Simulation summary

With DFT (r2SCAN), we obtain for tetragonal ZrIrIn5 (P4/mmm) a G-modulus of 36.5 GPa, a Young modulus of 97.4 GPa, a Poisson coefficient of 0.33, a crystal density of 9.32 g/cc, a modulus of hydrostatic compression of 97.5 GPa and a Ranganathan–Ostoja-Starzewski anisotropy index of 0.15. With DFT (r2SCAN), we obtain for Y11Co4Al9 (Cmmm) a magnetic moment of 0.00 μB per atom.